Sn4TeSe2S (P2/m), electrons by HSE06 + spin-orbit coupling => Seebeck coefficient at 300 K (doping 1e+18 per cm³) -45 μV/K, Seebeck coefficient at 300 K (doping 1e+19 per cm³) -50 μV/K, Seebeck coefficient at 300 K (doping 1e+20 per cm³) -40 μV/K, Seebeck coefficient at 300 K (doping 1e+21 per cm³) -26 μV/K